Simulation summary

MACE-MPA-0 (machine-learned potential) predicts that triclinic InGa2AlSb3As [P1] has a cell volume V of 237.2 Å³ and a number of atoms in the cell of 8.
DFT (PBE) gives orthorhombic SnGeSi2O8 [Amm2] a cell volume V of 462.5 Å³ and a number of atoms in the cell of 48.